We ran r2SCAN with HSE06 band edges on a sulfur atom occupying an oxygen lattice site in boric oxide-II (Wyckoff site 4a, (x, y, z) = (0, 0.25, 0.93), atomic chemical potentials minimizing the defect formation energy) and found that its formation energy with Fermi level in mid gap is 2.10 eV.

We ran r2SCAN+rVV10 with HSE06 band edges on Se vacancy in HgCd3Se4 in P-43m (in the growth that favours it most) and found that its formation energy with Fermi level in mid gap is 1.49 eV.

We ran r2SCAN with HSE06 band edges on a fluorine atom occupying an oxygen lattice site in monoclinic monocalcium gallate (4e site, x = 0.03, y = 0.53, z = 0.82, in the growth limit that most favours the defect) and found that its formation energy with Fermi level in mid gap is 0.06 eV.

We ran r2SCAN+rVV10 with HSE06 band edges on a tellurium antisite on the mercury site in ordered Mg$_{0.75}$Hg$_{0.25}$Te in P-43m (Δμ at the growth limit of lowest defect ΔH$_{f}$) (remark: further charges may be stable) and found that its formation energy with Fermi level in mid gap is 1.64 eV.

We ran r2SCAN with HSE06 band edges on a missing gallium atom in ordered In$_{1.5}$Ga$_{0.5}$O$_{3}$ in R-3 (Wyckoff site 3a, (x, y, z) = (0, 0, 0), atomic chemical potentials minimizing the defect formation energy) and found that its formation energy with Fermi level in mid gap is 6.35 eV.

We ran r2SCAN with HSE06 band edges on a nitrogen atom occupying an oxygen lattice site in O12 Sc2 Se4 Sr1 in P-1 (Wyckoff position 2i (0.28, 0.02, 0.68), at the chemical potential limit that most favours the defect) and found that its formation energy with Fermi level in mid gap is 3.49 eV.

We ran r2SCAN+rVV10 with HSE06 band edges on an interstitial hydrogen atom in ordered GaSb$_{0.75}$As$_{0.25}$ in I-42m (Δμ at the growth limit of lowest defect ΔH$_{f}$) and found that its formation energy with Fermi level in mid gap is 2.04 eV.

When Sb on In's site in wurtzite InSb in P63mc (in the growth that favours it most) is calculated with r2SCAN+rVV10 with HSE06 band edges, the formation energy with Fermi level in mid gap is 1.21 eV.

We ran r2SCAN with HSE06 band edges on a boron atom occupying a tin lattice site in Nb2 Ni1 Ru1 Sn2 in I-42d (Δμ at the growth limit of lowest defect ΔH$_{f}$) (remark: further charges may be stable) and found that its formation energy with Fermi level in mid gap is 3.89 eV.

When a dysprosium atom occupying a copper lattice site in Ba1 Cu2 O2 in I4$_{1}$/amd (Δμ at the growth limit of lowest defect ΔH$_{f}$) is calculated with r2SCAN with HSE06 band edges (remark: further charges may be stable), the formation energy with Fermi level in mid gap is 3.06 eV.

We ran r2SCAN with HSE06 band edges on an iron atom occupying a molybdenum lattice site in Ba1 Mo4 O16 P2 in I-42m (Δμ at the growth limit of lowest defect ΔH$_{f}$) (remark: further charges may be stable) and found that its formation energy with Fermi level in mid gap is 2.13 eV.

When a missing indium atom in ordered In$_{0.75}$Al$_{0.25}$P in P-43m (Δμ at the growth limit of lowest defect ΔH$_{f}$) is calculated with r2SCAN with HSE06 band edges, the formation energy with Fermi level in mid gap is 3.11 eV.

We ran r2SCAN with HSE06 band edges on a missing silicon atom in Be1 Cd1 P4 Si2 in I-4 (2b position, fractional coordinates 0, 0, 0.5, optimal growth conditions for forming the defect) and found that its formation energy with Fermi level in mid gap is 1.81 eV.

We ran r2SCAN with HSE06 band edges on Sr on Cu's site in SrCuScS3 in Cmcm (in the growth that favours it most) and found that its formation energy with Fermi level in mid gap is 4.30 eV.

When a missing sulfur atom in Er1 Na1 S2 in R-3m (Δμ at the growth limit of lowest defect ΔH$_{f}$) is calculated with r2SCAN with HSE06 band edges (remark: further charges may be stable), the formation energy with Fermi level in mid gap is -0.31 eV.

When a bismuth antisite on the selenium site in guanajuatite (bismuth triselenide) (growth environment most conducive to this defect, lattice site 4c (0.22, 0.25, 0.3)) is calculated with r2SCAN+rVV10 with HSE06 band edges (remark: further charges may be stable), the formation energy with Fermi level in mid gap is 0.83 eV.

When a fluorine atom occupying an oxygen lattice site in calcium metagermanate wollastonite in P-1 (Wyckoff position 2i (0.23, 0.64, 0.54), at the chemical potential limit that most favours the defect) is calculated with r2SCAN with HSE06 band edges, the formation energy with Fermi level in mid gap is 0.49 eV.

When a nitrogen atom occupying a phosphorus lattice site in Al1 P1 Si1 in P3m1 (Wyckoff 1b, x = 1/3, y = 2/3, z = 0.09, at the chemical potential limit most favourable to the defect) is calculated with r2SCAN with HSE06 band edges, the formation energy with Fermi level in mid gap is 1.78 eV.

When an oxygen atom occupying a sulfur lattice site in lithium hexathiohypodiphosphate in P-3m1 (Wyckoff position 6i (0.11, 0.89, 0.74), at the chemical potential limit that most favours the defect) is calculated with r2SCAN with HSE06 band edges (remark: further charges may be stable), the formation energy with Fermi level in mid gap is 0.72 eV.

We ran r2SCAN with HSE06 band edges on a nickel atom occupying a gallium lattice site in ordered In$_{0.25}$Ga$_{0.75}$N in P3m1 (Wyckoff position 1b (1/3, 2/3, 0.26), in equilibrium with the host's decomposition products) (remark: further charges may be stable) and found that its formation energy with Fermi level in mid gap is 2.37 eV.

When an aluminum antisite on the copper site in ordered CuAlTe$_{1.5}$Se$_{0.5}$ in C2 (Δμ at the growth limit of lowest defect ΔH$_{f}$) is calculated with r2SCAN+rVV10 with HSE06 band edges (remark: further charges may be stable), the formation energy with Fermi level in mid gap is 2.28 eV.

When a sodium antisite on the magnesium site in Na$_{2}$MgSi$_{5}$O$_{12}$ pyroxene (Δμ at the growth limit of lowest defect ΔH$_{f}$) is calculated with r2SCAN with HSE06 band edges (remark: further charges may be stable), the formation energy with Fermi level in mid gap is 0.29 eV.

When an aluminum atom occupying a silicon lattice site in Ba1 O9 Rb1 Sc1 Si3 in P2$_{1}$/c (4e site, x = 0.25, y = 0.75, z = 0.82, in the growth limit that most favours the defect) is calculated with r2SCAN with HSE06 band edges (remark: further charges may be stable), the formation energy with Fermi level in mid gap is 0.55 eV.

We ran r2SCAN with HSE06 band edges on a tin antisite on the strontium site in O8 P2 Sn1 Sr1 in C2/c (Δμ at the growth limit of lowest defect ΔH$_{f}$) (remark: further charges may be stable) and found that its formation energy with Fermi level in mid gap is 0.47 eV.